[r²SCAN] cubic TaMnIrAl (#216): lowest ω_opt(Γ) (< 0 if imaginary) = 174.2 1/cm
[r²SCAN] hexagonal Hf3Cu2Zn3 (#189): Hf 5d orbital occupancy per atom = 3.4, DOS-weighted average of E − EF over occupied Hf 5d states = -2.12 eV, Cu 3d orbital occupancy per atom = 9.6, DOS-weighted average of E − EF over occupied Cu 3d states = -3.86 eV, Zn 3d orbital occupancy per atom = 9.9, DOS-weighted average of E − EF over occupied Zn 3d states = -7.25 eV
[r2SCAN+rVV10] CoCrSe2 (Pmm2), at 300 K (remark: metallic, and in good metals electrons carry most of the heat; the lattice part leaves out scattering by electrons, so may be too high): lattice contribution to the thermal conductivity parallel to a = 12 W m-1 K-1, lattice thermal conductivity along the b axis = 13 W m-1 K-1, κL,c = 1.8 W m-1 K-1
[LDA] tetragonal V2NbMo (#123): calculated VBM–CBM gap = 0.00 eV
[r2SCAN+rVV10] FrNaCl2 (P4/nmm): Fr-site Vzz = 3.24 ×10²¹ V/m², asymmetry parameter of the electric field gradient at Fr = 0.00, Na-site Vzz = 0.142 ×10²¹ V/m², asymmetry parameter of the electric field gradient at Na = 0.00, absolute value of the nuclear quadrupole coupling constant of sodium = 0.356 MHz, highest NQR transition frequency for Na = 0.178 MHz
[TASK] trigonal HfTi2GeC4 (#156): calculated direct band gap = 1.431 eV
[r²SCAN] Y2C electride (R-3m), +2.25% shear strain between [11-20] and [0001]: average distance from each atom to its closest neighbor = 2.484 angstrom, shortest bond length from C to its first coordination sphere = 2.484 angstrom, first-shell C bond distance (max.) = 2.490 angstrom
[r²SCAN] monoclinic Ca2HgO2I2 (#12), at the lattice parameters of Ca2HgO2Br2: reciprocal of the direction-averaged inverse hole effective mass = 0.520 m_0